Computed values

Q: What does HSE06 hybrid DFT give for MgCdIn4S8 in R3m?
A: The calculated band gap is 1.69 eV.

Task: estimate the r2SCAN meta-GGA result for LiErW2O8 in #13.
Answer: average atomic basin volume of lithium from Bader analysis 3.4 Å³, average atomic basin volume of erbium from Bader analysis 12.6 Å³, average atomic basin volume of tungsten from Bader analysis 9.0 Å³ and average atomic basin volume of oxygen from Bader analysis 13.7 Å³

Q: What does r2SCAN meta-GGA give for Co3Be5 in #65?
A: The modulus of elasticity in shear is 123 GPa and the Young's modulus is 304 GPa.

Task: estimate the r2SCAN meta-GGA result for an isolated Ga impurity in CoFe2Se4 in #12 (remark: it replaces Fe).
Answer: ΔH_sol at saturation 0.80 eV and ΔV 6.9 Å³ per solute atom